DFT results

Calculations on SnSiSe3 (C2/m) with AMSET (on HSE06's bands) yield an electron drift mobility in the photodiode of 92.7 cm² V⁻¹ s⁻¹ and a μh (photodiode) of 14.6 cm² V⁻¹ s⁻¹.
Calculations on Rb2MgH4 (I4/mmm) (wavelength: 248, thickness: 2000, diameter: 50, bias: 3, gap: HSE06, bands: semilocal, shift: 0.27) with AMSET (on r2SCAN's bands) (remark: with an input set by hand) yield an electron drift mobility in the photodiode of 268.4 cm² V⁻¹ s⁻¹ and a μh (photodiode) of 27.2 cm² V⁻¹ s⁻¹.
With AMSET (on r2SCAN's bands), we obtain for orthorhombic Zn2HgTe3 (Cmc21) an electron drift mobility in the photodiode of 876.2 cm² V⁻¹ s⁻¹ and a μh (photodiode) of 56.1 cm² V⁻¹ s⁻¹.
Calculations on trigonal Sn2Ca6Sr3GeS12 (P3m1) with AMSET (on r2SCAN's bands) yield an electron drift mobility in the photodiode of 108.2 cm² V⁻¹ s⁻¹ and a μh (photodiode) of 209.5 cm² V⁻¹ s⁻¹.
Calculations on orthorhombic CuYBaTe3 (Cmcm) with AMSET (on r2SCAN's bands) yield an electron drift mobility in the photodiode of 30.3 cm² V⁻¹ s⁻¹ and a μh (photodiode) of 42.1 cm² V⁻¹ s⁻¹.
With AMSET (on r2SCAN's bands), we obtain for rhombohedral Al4C3 (R-3m) an electron drift mobility in the photodiode of 376.0 cm² V⁻¹ s⁻¹ and a μh (photodiode) of 36.2 cm² V⁻¹ s⁻¹.